Simulation summary

- CrMo2V in P4/mmm: r2SCAN nearest neighbours (Mo–Cr) 2.62 Å, nearest neighbours (V–Mo) 2.62 Å
- Ag2AsCl6Tl in R3: r²SCAN+rVV10 nearest neighbours (As–Cl) 2.42 Å, nearest neighbours (Ag–Cl) 2.61 Å, nearest neighbours (Tl–Cl) 3.11 Å